Simulation summary

Calculations on Ni4Au2Cu2Ag (Cm, #8) with PBEsol+DMFT yield a Sommerfeld coefficient γ of 47.709 mJ/(mol K²). Calculations on MnPdAuZn (I-4m2, #119) with r²SCAN yield an E above hull of 60 meV per atom, a cohesive energy of 3.47 eV atom⁻¹, a total DOS at the Fermi energy of 0.30 per eV per atom, a bare Sommerfeld coefficient of 2.84 mJ/(mol K²), a density of 11.57 g/cm³ and a formation enthalpy with spin-orbit coupling of -0.419 eV atom⁻¹. Calculations on TaMo (C2/m, #12) with PBEsol+DMFT yield a Sommerfeld coefficient γ of 3.020 mJ/(mol K²). With PBEsol+DMFT, we obtain for NiCu2 (P-3m1, #164) a Sommerfeld coefficient γ of 7.353 mJ/(mol K²). With r²SCAN, we obtain for Y2AgZnAs2O2 (P-4m2, #115) a S_vib(50 K) of 36.0 J/(mol K), a S_vib(100 K) of 96.0 J/(mol K), a S_vib(200 K) of 192.0 J/(mol K), a S_vib(298 K) of 260.0 J/(mol K), a S_vib(600 K) of 391.2 J/(mol K) and a S_vib(1000 K) of 491.2 J/(mol K). Calculations on Ti2PtAl (F-43m, #216) with r²SCAN yield an E above hull of 2 meV per atom, a cohesive energy of 5.46 eV atom⁻¹, a total DOS at the Fermi energy of 0.13 per eV per atom, a bare Sommerfeld coefficient of 1.28 mJ/(mol K²), a density of 8.48 g/cm³ and a formation enthalpy with spin-orbit coupling of -0.801 eV atom⁻¹. With r²SCAN+rVV10, we obtain for Sr2MnAlSe5 (Cmc2_1, #36) an E above hull of 59 meV per atom, a cohesive energy of 4.26 eV atom⁻¹, a total DOS at the Fermi energy of 0.38 per eV per atom, a bare Sommerfeld coefficient of 8.10 mJ/(mol K²) and a density of 4.82 g/cm³. With PBEsol+DMFT, we obtain for TiRhCuSn (F-43m, #216) a Sommerfeld coefficient γ of 3.052 mJ/(mol K²). With PBEsol+DMFT, we obtain for Cr3FeCo4 (I4/mmm, #139) (-3% (001) biaxial strain) a Sommerfeld coefficient γ of 31.384 mJ/(mol K²). Calculations on Y7Co4InGe12 (P4/m, #83) with r²SCAN yield an E above hull of 0.0 meV per atom, a cohesive energy of 4.71 eV atom⁻¹, a total DOS at the Fermi energy of 0.43 per eV per atom, a bare Sommerfeld coefficient of 24.0 mJ/(mol K²) and a density of 6.85 g/cm³. Calculations on Ba4FeTaO8 (Cmmm, #65) with r²SCAN+U yield a C_v(50 K) of 70 J/(mol K), a C_v(100 K) of 158 J/(mol K), a C_v(200 K) of 255 J/(mol K), a C_v(298 K) of 297 J/(mol K), a C_v(600 K) of 333 J/(mol K) and a C_v(1000 K) of 343 J/(mol K). Calculations on MgNiSi (P4/nmm) with PBEsol+DMFT yield a Sommerfeld coefficient γ of 3.519 mJ/(mol K²). Calculations on MnRu3 (P63/mmc) with r²SCAN, harmonic, at constant volume yield a r2SCAN harmonic phonon heat capacity at 298 K of 93.2 J/(mol K). With r²SCAN, we obtain for ZnBeS2 (Cm, #8) a S_vib(50 K) of 5.6 J/(mol K), a S_vib(100 K) of 22.0 J/(mol K), a S_vib(200 K) of 58.0 J/(mol K), a S_vib(298 K) of 88.0 J/(mol K), a S_vib(600 K) of 150.4 J/(mol K) and a S_vib(1000 K) of 199.6 J/(mol K). Calculations on Ba2IrPtAl4 (Amm2, #38) with r²SCAN yield an E above hull of 0.0 meV per atom, a cohesive energy of 4.68 eV atom⁻¹, a total DOS at the Fermi energy of 0.57 per eV per atom, a bare Sommerfeld coefficient of 10.80 mJ/(mol K²), a density of 6.58 g/cm³ and a formation enthalpy with spin-orbit coupling of -0.766 eV atom⁻¹. Calculations on LiBC2O4F2·2H2O (P2_1/c, #14) with r²SCAN+rVV10 yield a C_v(50 K) of 43 J/(mol K), a C_v(100 K) of 93 J/(mol K), a C_v(200 K) of 168 J/(mol K), a C_v(298 K) of 219 J/(mol K), a C_v(600 K) of 298 J/(mol K) and a C_v(1000 K) of 339 J/(mol K).